Computed values

r2SCAN predicts that Cr2MnSnN (No. 123) has a maximum ρλ over the transport axes of 28.0 ×10⁻¹⁶ Ω m².